Crystal  Space group  Functional  Remark  Result
rhombohedral Cu3GeO4  R3m, No. 160  DFT (r2SCAN)  -  unit-cell volume (hexagonal axes) 280.1 Å³; number of atoms in the cell 24
orthorhombic Cd2Hg2S2SeTe  Amm2, No. 38  DFT (PBEsol)  -  volume of the conventional unit cell 451.3 Å³; number of formula units Z 2; volume per atom 28.21 Å³
MgLi6Zn  P4/mmm  DFT-LDA  doubtful: it relaxed to a cell whose proportions differ from the given one's by over 8%  cell volume V (8 atoms) 131.6 Å³; volume per atom 16.45 Å³
triclinic cesium cadmium niobium sulfide (Cs2Cd3Nb2S9)  P1, No. 1  DFT (r2SCAN)  -  cell volume 515.5 Å³; number of atoms in the cell 16
trigonal manganese chromium vanadium telluride (MnCr2VTe6)  P-31c, No. 163  DFT (r2SCAN)  -  cell volume 519.8 Å³; number of formula units Z 2
cubic strontium titanium chromium oxide (Sr4TiCr6O16)  I-43m, No. 217  PBE+U  -  unit-cell volume 1021 Å³; number of formula units Z 2
GaZrF7  P21  DFT (r2SCAN)  -  unit cell volume (18 atoms) 221.0 Å³; volume per atom 12.28 Å³
tetragonal intermetallic Ni2CuIn6  I4/mcm, No. 140  DFT (r2SCAN)  -  cell volume (Z = 4) 674.3 Å³
monoclinic C7H8N2S  P21/c, No. 14  r2SCAN+rVV10  -  cell volume V 676.8 Å³; number of formula units Z 4
PdAs3  Im-3  DFT (r2SCAN)  -  volume of the conventional unit cell (32 atoms) 657.3 Å³; volume per atom 20.54 Å³
BaSO4  Pnma  DFT (r2SCAN)  -  volume of the unit cell 348.5 Å³; number of atoms in the cell 24
hexagonal intermetallic La3Rh2NiSn3  P-62m, No. 189  DFT (r2SCAN)  -  unit cell volume (9 atoms) 203.8 Å³
rhombohedral In4Al3P5As2  R3m, No. 160  PET-MAD-S 1.6 (machine-learned potential)  -  unit cell volume (hexagonal axes, 42 atoms) 1013 Å³
trigonal LiCuClBr  P3m1, No. 156  DFT (r2SCAN)  -  conventional cell volume (4 atoms) 86.04 Å³
orthorhombic aluminum niobium oxide (AlNbO4)  Cmmm, No. 65  DFT (r2SCAN)  -  volume of the unit cell 123.8 Å³; number of formula units Z 2
monoclinic thallium indium rhenium oxide (Tl2In3Re5O20)  C2/m, No. 12  DFT (r2SCAN)  -  unit cell volume 2130 Å³; number of atoms in the cell 120; volume per atom 17.75 Å³
monoclinic cesium sodium vanadium fluoride (Cs3Na2VF9)  C2/m, No. 12  r2SCAN+U  -  cell volume (Z = 2) 529.5 Å³; volume per atom 17.65 Å³
monoclinic francium sodium silver sulfide (Fr2NaAgS2)  C2/m, No. 12  PET-MAD-S 1.6+D3(BJ) (machine-learned potential)  -  volume of the unit cell 413.3 Å³; number of formula units Z 2
BiSbSeTe2  R3m  PET-OMat-S+D3(BJ) (machine-learned potential)  -  volume of the conventional unit cell (hexagonal axes, Z = 3) 459.1 Å³; volume per atom 30.61 Å³
orthorhombic intermetallic BaAg2Bi2  Cmmm, No. 65  DFT (r2SCAN)  -  volume of the conventional unit cell 600.0 Å³; number of atoms in the cell 20; volume per atom 30.00 Å³
monoclinic LaGaOSeS  P21/m, No. 11  BEEF-vdW  -  cell volume 401.5 Å³; number of atoms in the cell 20; volume per atom 20.07 Å³
monoclinic BeCd4Se2Te3  Cm, No. 8  DFT (PBEsol)  -  conventional cell volume (Z = 2) 579.8 Å³; volume per atom 28.99 Å³
AuCu  Pmma  DFT (r2SCAN)  -  volume of the conventional unit cell (4 atoms) 58.15 Å³
Pt15CuZn4  P4/mmm  DFT (r2SCAN)  -  unit cell volume 294.2 Å³; number of formula units Z 1; volume per atom 14.71 Å³
hexagonal GeTiO4  P63mc, No. 186  LDA+U  -  unit cell volume (12 atoms) 272.7 Å³
orthorhombic intermetallic Fe2MnPd3Ni2  Amm2, No. 38  vdW-DF2  not the ground state  unit-cell volume 235.7 Å³; number of formula units Z 2
orthorhombic La3Y3Hg3Mg2Al  Imm2, No. 44  hybrid DFT (HSE06)  -  unit cell volume 674.3 Å³; number of atoms in the cell 24
rhombohedral aluminum iridium fluoride (AlIrF6)  R-3, No. 148  DFT-LDA  -  volume of the conventional unit cell (hexagonal axes, 24 atoms) 250.9 Å³
monoclinic KTi(SO4)2·H2O  P21/m, No. 11  r2SCAN+U  -  unit cell volume (30 atoms) 360.6 Å³; volume per atom 12.02 Å³
3R-WSe2  R3m  HSE06+D3(BJ)  -  conventional cell volume (hexagonal axes) 170.2 Å³; number of atoms in the cell 9
SrYBr5  P21/m  r2SCAN+rVV10  -  cell volume V 446.0 Å³; number of atoms in the cell 14; volume per atom 31.86 Å³
orthorhombic intermetallic NbCo3  Fmmm, No. 69  DFT (PBEsol)  -  conventional cell volume 187.2 Å³; number of atoms in the cell 16